Simulation summary

ZnS2O6·6H2O (P-1) by r²SCAN+rVV10 => S quadrupolar coupling magnitude 1.08 MHz, position of the highest-frequency peak in the sulfur NQR spectrum 0.548 MHz
As2 Cu4 Eu1 (R-3m) by DFT-r2SCAN => As quadrupolar coupling magnitude 10.7 MHz, position of the highest-frequency peak in the arsenic NQR spectrum 5.37 MHz
K2B12F12·2H2O (P2_1/c) by DFT-r2SCAN => O quadrupolar coupling magnitude 9.35 MHz, position of the highest-frequency peak in the oxygen NQR spectrum 2.56 MHz
Pd2Pt9Sb (P4/mmm) by DFT-r2SCAN => Sb quadrupolar coupling magnitude 31.1 MHz, position of the highest-frequency peak in the antimony NQR spectrum 9.34 MHz
Hf2 In1 Ni4 Zn1 (P-3m1) by DFT-r2SCAN => Zn quadrupolar coupling magnitude 23.4 MHz, position of the highest-frequency peak in the zinc NQR spectrum 7.03 MHz, indium electric field gradient (Vzz) 19.2 ×10²¹ V/m², In-site field-gradient asymmetry parameter 0.00, In quadrupolar coupling magnitude 358 MHz, position of the highest-frequency peak in the indium NQR spectrum 59.6 MHz
Au3 Ga1 Ge4 La2 (P-4m2) by DFT-r2SCAN => Ga quadrupolar coupling magnitude 33.9 MHz, position of the highest-frequency peak in the gallium NQR spectrum 17.0 MHz
Ge2 Pt3 Sr1 (P6_3/mmc) by DFT-r2SCAN => Ge quadrupolar coupling magnitude 37.1 MHz, position of the highest-frequency peak in the germanium NQR spectrum 6.19 MHz
La2 N1 S1 (R-3m) by DFT-r2SCAN => N quadrupolar coupling magnitude 0.145 MHz, position of the highest-frequency peak in the nitrogen NQR spectrum 0.109 MHz, sulfur electric field gradient (Vzz) 0.69 ×10²¹ V/m², S-site field-gradient asymmetry parameter 0.00, S quadrupolar coupling magnitude 1.16 MHz, position of the highest-frequency peak in the sulfur NQR spectrum 0.578 MHz
Ca2 Ge3 Mg1 Ni4 (P-4m2) by DFT-r2SCAN => Mg quadrupolar coupling magnitude 2.19 MHz, position of the highest-frequency peak in the magnesium NQR spectrum 0.658 MHz
BiPdTe (Pmn21) by r²SCAN+rVV10 => Pd quadrupolar coupling magnitude 31.7 MHz, position of the highest-frequency peak in the palladium NQR spectrum 9.09 MHz, tellurium electric field gradient (Vzz) -15.0 ×10²¹ V/m², Te-site field-gradient asymmetry parameter 0.86
Ge2 Ir1 La1 Pd1 (P4/nmm) by DFT-r2SCAN => Pd quadrupolar coupling magnitude 87.1 MHz, position of the highest-frequency peak in the palladium NQR spectrum 26.1 MHz
Cu(O2)F3 (P2/m) by r²SCAN+rVV10 => O quadrupolar coupling magnitude 7.81 MHz, position of the highest-frequency peak in the oxygen NQR spectrum 2.32 MHz
Cu1 O2 Ti4 (Cmcm) by DFT-r2SCAN => O quadrupolar coupling magnitude 1.05 MHz, position of the highest-frequency peak in the oxygen NQR spectrum 0.307 MHz
Br8 Cs1 K2 Tc1 (P2/m) by r²SCAN+rVV10 => K quadrupolar coupling magnitude 1.94 MHz, position of the highest-frequency peak in the potassium NQR spectrum 0.972 MHz, technetium electric field gradient (Vzz) 0.92 ×10²¹ V/m², Tc-site field-gradient asymmetry parameter 0.55, Tc quadrupolar coupling magnitude 2.86 MHz, position of the highest-frequency peak in the technetium NQR spectrum 0.465 MHz
Ga2 Mg1 Pd2 Y1 (P-3m1) by DFT-r2SCAN => Ga quadrupolar coupling magnitude 34.7 MHz, position of the highest-frequency peak in the gallium NQR spectrum 17.4 MHz
As4 Ca2 Cu1 Rh3 (P-4m2) by DFT-r2SCAN => Cu quadrupolar coupling magnitude 5.44 MHz, position of the highest-frequency peak in the copper NQR spectrum 2.72 MHz
orthorhombic LaScO3 (Pnma) by DFT-r2SCAN => Sc quadrupolar coupling magnitude 3.66 MHz, position of the highest-frequency peak in the scandium NQR spectrum 0.721 MHz
Ba1 La2 Zn1 (P4/mmm) by DFT-r2SCAN => La quadrupolar coupling magnitude 44.8 MHz, position of the highest-frequency peak in the lanthanum NQR spectrum 9.60 MHz
Ca2 N2 Ni1 Rh1 (Pmmm) by DFT-r2SCAN => Ni quadrupolar coupling magnitude 9.27 MHz, position of the highest-frequency peak in the nickel NQR spectrum 4.70 MHz, rhodium electric field gradient (Vzz) -14.9 ×10²¹ V/m², Rh-site field-gradient asymmetry parameter 0.05
Ca4 Ga1 In1 (C2/c) by DFT-r2SCAN => Ga quadrupolar coupling magnitude 38.5 MHz, position of the highest-frequency peak in the gallium NQR spectrum 19.3 MHz
Nb1 Pd2 Ru1 (Pmma) by DFT-r2SCAN => Ru quadrupolar coupling magnitude 53.2 MHz, position of the highest-frequency peak in the ruthenium NQR spectrum 15.0 MHz
As2 Ca1 Ni2 Sr1 (P-3m1) by DFT-r2SCAN => Ca quadrupolar coupling magnitude 0.943 MHz, position of the highest-frequency peak in the calcium NQR spectrum 0.202 MHz, nickel electric field gradient (Vzz) 0.78 ×10²¹ V/m², Ni-site field-gradient asymmetry parameter 0.00, Ni quadrupolar coupling magnitude 3.05 MHz, position of the highest-frequency peak in the nickel NQR spectrum 1.52 MHz
Au1 Ta1 Zr1 (P4/nmm) by DFT-r2SCAN => Ta quadrupolar coupling magnitude 1367 MHz, position of the highest-frequency peak in the tantalum NQR spectrum 293 MHz
SrLa2Pd4As4 (Pmmm) by DFT-r2SCAN => La quadrupolar coupling magnitude 11.3 MHz, position of the highest-frequency peak in the lanthanum NQR spectrum 2.41 MHz